Calculated properties

- NaCu2VSe4 (P-42m): PET-MAD-S 1.6 (machine-learned potential) cell volume 219.0 Å³, number of atoms in the cell 8
- α-MgH2 (P42/mnm): PET-OMAD-S (machine-learned potential) conventional cell volume 60.13 Å³, number of atoms in the cell 6, volume per atom 10.02 Å³